Calculated properties

Compound, Symmetry, Theory, Result
Sb₄S₃, "R-3m, rhombohedral", r2SCAN+rVV10, "unit cell volume (hexagonal axes, 21 atoms) 554.8 Å³"
AuAlS2, R-3m, DFT (LDA), "unit-cell volume (hexagonal axes, 12 atoms) 223.7 Å³; volume per atom 18.64 Å³"